First-principles data

We ran hybrid DFT (HSE06) on Al3As7Ga4 in R3, rhombohedral and found that its calculated widest band gap in the vicinity of the Fermi level is 2.000 eV and its calculated ε(lowest unoccupied) − ε(highest occupied) is 2.000 eV.
We ran BEEF-vdW on InN7Sc5Y in R3m, rhombohedral and found that its calculated widest band gap in the vicinity of the Fermi level is 0.404 eV and its calculated ε(lowest unoccupied) − ε(highest occupied) is 0.404 eV.
When Al2NP in R3m is calculated with HSEsol, the calculated widest band gap in the vicinity of the Fermi level is 0.207 eV and the calculated ε(lowest unoccupied) − ε(highest occupied) is 0.207 eV.
We ran hybrid DFT (HSE06) on an indium substitutional on zinc (site 1 of 3) in ordered Mg0.4Zn0.6Se0.4Te0.6 in Cm, monoclinic (1/9 substitution) and found that its calculated widest band gap in the vicinity of the Fermi level is 1.408 eV and its calculated ε(lowest unoccupied) − ε(highest occupied) is 0.000 eV.
When a neutral Zn vacancy (5-fold site) in CuZn2WO6 in P1 (30-atom cell) is calculated with PBE0 (remark: doubtful), the calculated widest band gap in the vicinity of the Fermi level is 2.312 eV.
When V substituting for Zr in SrLa2ZrO6 in R3 (1 in 4) is calculated with TPSSh, the calculated widest band gap in the vicinity of the Fermi level is 1.828 eV, the calculated ε(lowest unoccupied) − ε(highest occupied) is 1.828 eV, the total spin moment per cell is 1 μ_B and the maximum local spin moment is 0.920 μ_B.
We ran CAM-B3LYP on Hf substituting for Mg in MgGeP2 in I-42d (1 in 8) (remark: doubtful: the run may have ended in a false, metastable or unconverged electronic or spin state) and found that its calculated widest band gap in the vicinity of the Fermi level is 1.661 eV, its calculated ε(lowest unoccupied) − ε(highest occupied) is 0.000 eV, its total spin moment per cell is 0.250 μ_B and its maximum local spin moment is 0.104 μ_B. In the lab, undoped MgGeP2 (sphalerite, F-43m) shows a band gap of 2.0 eV.
When a cadmium substitutional on gallium in rhombohedral GaLaO3 in R-3c, rhombohedral (1/6 substitution) is calculated with DFT (r2SCAN), the calculated widest band gap in the vicinity of the Fermi level is 3.862 eV and the calculated ε(lowest unoccupied) − ε(highest occupied) is 0.000 eV. In the lab, undoped GaLaO3 (orthorhombic perovskite, Pnma) shows a band gap of 4.4 eV.
When a bismuth substitutional on hafnium in HfO6RaSnSr in F-43m, cubic (1/4 substitution) is calculated with hybrid DFT (HSE06), the calculated widest band gap in the vicinity of the Fermi level is 2.794 eV, the calculated ε(lowest unoccupied) − ε(highest occupied) is 0.594 eV, the total spin moment per cell is 0.999 μ_B and the maximum local spin moment is 0.242 μ_B.
We ran hybrid DFT (HSE06) on a lanthanum substitutional on strontium in B3LiN6Sr4 in Im-3m, cubic (1/16 substitution) and found that its calculated widest band gap in the vicinity of the Fermi level is 3.136 eV and its calculated ε(lowest unoccupied) − ε(highest occupied) is 0.000 eV.
We ran HSE12s on Sr3PbTe4 in Pmmm and found that its calculated widest band gap in the vicinity of the Fermi level is 2.193 eV and its calculated ε(lowest unoccupied) − ε(highest occupied) is 2.193 eV.
We ran DFT (LDA) on a neutral N vacancy in CsNiC2N2Br in I4/mmm (28-atom cell) (remark: doubtful) and found that its calculated widest band gap in the vicinity of the Fermi level is 0.757 eV.
We ran r2SCAN0 on spinel GeNi2O4 and found that its calculated widest band gap in the vicinity of the Fermi level is 5.199 eV, its calculated ε(lowest unoccupied) − ε(highest occupied) is 5.199 eV and its maximum local spin moment is 1.773 μ_B. Experimentally, it has an ordered moment of 2.2 μB (spinel, for Ni, neutron diffraction).
When a neutral tin vacancy defect (site 2 of 3) in GeO5Sn3 in P2_1, monoclinic (36-atom supercell) is calculated with AM05, the calculated widest band gap in the vicinity of the Fermi level is 1.270 eV and the calculated ε(lowest unoccupied) − ε(highest occupied) is 1.270 eV.
We ran rSCAN on ZrSnS2Se2 in P3m1 and found that its calculated widest band gap in the vicinity of the Fermi level is 0.861 eV and its calculated ε(lowest unoccupied) − ε(highest occupied) is 0.861 eV.
We ran hybrid DFT (HSE06) on AgInTe2 in Pna21 and found that its calculated widest band gap in the vicinity of the Fermi level is 1.035 eV and its calculated ε(lowest unoccupied) − ε(highest occupied) is 1.035 eV. Experimentally, AgInTe2 (chalcopyrite, I-42d) has a band gap of 0.96 eV.